Calculated properties

rhombohedral Sr-Pd-Hg compound Sr₂Pd₃Hg in R-3m was studied in r²SCAN, where its unit cell volume (hexagonal axes, Z = 3) equals 388.4 Å³.

Within r²SCAN+rVV10, Au3SBr in R3m is found to have a unit cell volume (hexagonal axes, 15 atoms) of 373.8 Å³.

Ba3Ag2In3 in Cmcm was studied in r²SCAN, where its unit cell volume equals 1047 Å³ and its number of formula units Z equals 4.

Within r²SCAN+rVV10, Lu3MgAs3Te in P-3m1 is found to have a conventional cell volume (16 atoms) of 395.8 Å³ and a volume per atom of 24.74 Å³.

orthorhombic vanadium tungsten tantalum oxide VW₂TaO₈ in Cmm2 was studied in SevenNet-0 (machine-learned potential) (remark: doubtful: it relaxed to a cell whose proportions differ from the given one's by over 8%), where its unit cell volume equals 287.1 Å³ and its number of formula units Z equals 2.

triclinic C₂₆H₁₈N₈O₆ in P-1 was studied in r²SCAN+rVV10, where its unit cell volume equals 549.3 Å³ and its number of formula units Z equals 1.

Within r²SCAN+D4, rhombohedral gallium aluminum oxide GaAlO₃ in R32 is found to have a unit cell volume (hexagonal axes) of 269.9 Å³ and a number of formula units Z of 6.

monoclinic lanthanum scandium gallium oxide La₂ScGaO₆ in P2₁/c was studied in r²SCAN, where its conventional cell volume equals 251.2 Å³ and its number of formula units Z equals 2.

orthorhombic MoN₂SiTa₂ in Amm2 was studied in GGA-PBE, where its conventional cell volume (12 atoms) equals 161.2 Å³.

Within GGA-PBE, monoclinic TlGaSe2 in C2/c (remark: it relaxed far from the starting structure) is found to have a cell volume V of 1922 Å³ and a number of atoms in the cell of 64.

Within GGA-PBE, 3R-CuO₂Y is found to have a volume of the unit cell (hexagonal axes, 12 atoms) of 189.3 Å³.

Within PET-MAD-S 1.6 (machine-learned potential), TaAl2 in P6422 is found to have a cell volume of 148.0 Å³ and a number of atoms in the cell of 9.

Au5Sb in P4/mmm was studied in r²SCAN, where its volume of the conventional unit cell (6 atoms) equals 114.0 Å³.

Within PET-MAD-S 1.6 (machine-learned potential), monoclinic gold monosulfide in P2₁/c is found to have a volume of the unit cell (8 atoms) of 166.9 Å³.

Within SevenNet-0 (machine-learned potential), NiAl2 in Fm-3m is found to have a cell volume (Z = 4) of 178.3 Å³.

Within r²SCAN, cubic CsFeO₂ (remark: not the ground state) is found to have a volume of the conventional unit cell of 636.6 Å³ and a number of atoms in the cell of 32.

tetragonal Ag₂Mg₃P₂Se in P4/mmm was studied in SevenNet-l3i5 (machine-learned potential), where its conventional cell volume (Z = 1) equals 148.5 Å³ and its volume per atom equals 18.56 Å³.

Within r²SCAN, cubic cerium rhodium silicide CeRhSi in P2₁3 is found to have a conventional cell volume of 253.0 Å³ and a number of formula units Z of 4.

tetragonal chromium nitride in I4/mmm was studied in MACE-MPA-0 (machine-learned potential), where its conventional cell volume equals 34.61 Å³ and its number of atoms in the cell equals 4.

Within r²SCAN+rVV10, tetragonal tantalum niobium chloride Ta₂NbCl₇ in I4/m is found to have a unit cell volume of 887.2 Å³ and a number of atoms in the cell of 40.

monoclinic Sc-Pd-Sn compound ScPd₄Sn in C2/m was studied in r²SCAN, where its volume of the unit cell equals 197.9 Å³ and its number of formula units Z equals 2.

Within r²SCAN, cubic strontium nickel hydride SrNiH₃ in Pm-3m is found to have a cell volume of 48.80 Å³ and a number of formula units Z of 1.

Within r²SCAN+D3(BJ)-ATM, cubic strontium hafnium tin oxide Sr₂HfSnO₆ in Fm-3m is found to have a unit cell volume of 543.2 Å³ and a number of formula units Z of 4.

Within PBEsol+U, tetragonal perovskite lead titanate is found to have a volume of the conventional unit cell (Z = 1) of 62.29 Å³.